Simulation summary

r2SCAN run on BaY2CrN4 (Cmcm) finished: total spin moment = 0.00 μB per formula unit
PBE run on Lu5Ni13 (R-3m, no. 166) finished: total spin moment = 1.04 μB per formula unit
optB86b-vdW run on PdSn4 (Ccce, no. 68) finished: total spin moment = 0.00 μB per formula unit
r²SCAN+rVV10 run on NaTl2Cd(PO4)3 (C2/c, no. 15) finished: total spin moment = 0.00 μB per formula unit
r²SCAN0 run on SiO2 (silica) (C2221, no. 20) finished: total spin moment = 0.00 μB per formula unit
r2SCAN run on CsPb26Se26Br (Fm-3m, no. 225) finished: total spin moment = 0.00 μB per formula unit
r2SCAN run on Ru2IrO5 (Pm, no. 6) (remark: the magnetic order is undecided) finished: total spin moment = 0.06 μB per formula unit
r²SCAN-L run on Ta3Ti2CN4 (P-6m2, no. 187) (remark: another spin order may be lower) finished: total spin moment = 1.34 μB per formula unit
r²SCAN+U run on CuV(PO4)2 (P21/m, no. 11) finished: total spin moment = 0.00 μB per formula unit
r2SCAN run on MgMnSi (P4/nmm, no. 129) finished: total spin moment = 0.00 μB per formula unit
r2SCAN run on Mn3Ir8Al5 (Pm-3m) finished: total spin moment = 0.00 μB per formula unit
r2SCAN run on BaAg8 (Cmcm, no. 63) finished: total spin moment = 0.00 μB per formula unit
r2SCAN run on U2Ir3Ga (P63/mmc) finished: total spin moment = 3.88 μB per formula unit
r²SCAN0 run on inverse spinel cobalt gallate (Imma, no. 74) (remark: in its own antiferromagnetic order) finished: total spin moment = 0.00 μB per formula unit
r²SCAN+rVV10 run on K6Mg5(CO3)8 (R-3, no. 148) finished: total spin moment = 0.00 μB per formula unit
r²SCAN+rVV10 run on Na2CaZn3As4 (Cm, no. 8) finished: total spin moment = 0.00 μB per formula unit